Calculated properties

- K₂MnCrF₆ (space group I4/mmm): r²SCAN unit cell volume (40 atoms) 580.4 Å³, volume per atom 14.51 Å³
- ErNi₃Al₉ (space group R32): r²SCAN unit cell volume (hexagonal axes) 1230 Å³, number of atoms in the cell 78
- Sc₇AlN₈ (space group Fmm2): r²SCAN unit cell volume 829.0 Å³, number of formula units Z 4, volume per atom 12.95 Å³
- Rb₂SrMgSb₂ (space group P4̄m2): GGA-PBEsol unit cell volume (Z = 1) 230.9 Å³
- HfZr2Ag (space group P4/mmm): r²SCAN unit cell volume 85.56 Å³, number of formula units Z 1
- MoS2 (space group P42/mnm): WC unit cell volume (Z = 2) 108.1 Å³
- copper monosulfide (CuS) (space group P4₂/mmc): GGA-PBEsol unit cell volume 70.41 Å³, number of formula units Z 2
- CuNi₂O₃ (space group P3₁21): r²SCAN unit cell volume 166.1 Å³, number of formula units Z 3